DFT results

Formula & Space group & Functional & Result \\
\hline
L21 Fe$_{2}$MnSi & - & MACE-MPA-0 (a learned potential that was trained on PBE), at its own relaxed structure and not DFT's & volume of the conventional unit cell (16 atoms) 173.6 Å³; volume per atom 10.85 Å³ \\
IrCu2Ni & P3m1 & MACE-MPA-0 (machine-learned potential) & unit-cell volume 100.5 Å³; number of formula units Z 2 \\